Q: What does r²SCAN give for Mg<sub>2</sub>HfSnO<sub>6</sub> [R3]?
A: The conduction-band effective mass parallel to the ab plane is 0.43 mₑ and the c-axis electron effective mass is 0.49 mₑ.

Task: estimate the r²SCAN result for LiGdCl<sub>4</sub> [I4<sub>1</sub>/a] (at T = 300 K).
Answer: median mean free path Λ of thermal energy carriers 23 nm, v<sub>median</sub> of heat-carrying phonons 1.9 km/s and median τ<sub>ph</sub> (heat carriers) 10 ps

Q: What does r²SCAN give for Hf<sub>2</sub>GaBi<sub>3</sub> [P-4m2]?
A: The absorptive part of the interband relative permittivity at 0.5 eV is 51, the absorptive part of the interband relative permittivity at 0.75 eV is 32, the absorptive part of the interband relative permittivity at 1 eV is 28, the absorptive part of the interband relative permittivity at 1.25 eV is 18, the absorptive part of the interband relative permittivity at 1.5 eV is 19 and the absorptive part of the interband relative permittivity at 2 eV is 18.

Q: What does r2SCAN+rVV10 give for Ag<sub>2</sub>HgP<sub>8</sub> [P2<sub>1</sub>/c]?
A: The enthalpy of formation is 0.0 eV atom⁻¹.